Simulation summary

Task: estimate the r2SCAN result for intermetallic Ca3Pd2 (No. 148).
Answer: density 4.28 g/cc, formation energy ΔE_cp relative to the most competing phases -18 meV/atom, crystal binding energy relative to isolated atoms 3.51 eV per atom and DOS(E_F) 0.37 per eV per atom